1. Ca2AsP (P3m1): r2SCAN+rVV10 shifted to the HSE06 gap ordinary-ray index of refraction at a wavelength of 589 nm 2.77, refractive index n in the crystallographic c direction at λ = 589 nm 5.51
2. Na2CaPbBr6 (R3): r2SCAN+rVV10 shifted to the HSE06 gap ordinary-ray index of refraction at a wavelength of 589 nm 1.94, refractive index n in the crystallographic c direction at λ = 589 nm 1.92
3. AgO (P2_1/c): r2SCAN shifted to the HSE06 gap principal refractive index at 589 nm (axis inclined 28° to c) 3.59, refractive index at 589 nm for light polarized along b 3.71, RI at 589 nm (vibration direction 45° from a) 3.83
4. C6H8Cl2F3N3 (Cmcm): r2SCAN+rVV10 shifted to the HSE06 gap refractive index along the a axis at 589 nm 1.82, refractive index at 589 nm for light polarized along b 1.89, refractive index n in the crystallographic c direction at λ = 589 nm 1.61